Calculated properties

Compound & Symmetry & Case & Method & Result \\
\hline
Rh2In2Sn & P4/mbm & Ge substituting for Sn, 1 in 6 & BEEF-vdW & density of states within about 0.4 eV of the Fermi level 0.484 states/eV per atom \\
AgLiPdY$_3$ & I4/mmm & - & r2SCAN & density of states within about 0.4 eV of the Fermi level 0.730 states/eV per atom; highest zone-centre vibration of the computed cell 333.0 cm⁻¹; energy of mixing from Y3PdAg2 and Y3PdLi2 in the P4/mmm structure -19.95 meV/atom \\